When tetragonal RhFeLaGe₂ in I4̄m2 is calculated with r2SCAN+DMFT at 600 K with a fixed double counting, the daylight transmittance of a metal's 10 nm film by DMFT is 30 %, the paramagnet's gap in DMFT's optics is 0.0 eV, the weight of the conductivity under 0.5 eV by DMFT, as a share of the bands' is 86 %, the absorption coefficient at 5000 nm by DMFT is 26.0 per μm, the reflectance at 5000 nm by DMFT is 82 % and the solar absorptance of a flat surface by DMFT is 47.7 %.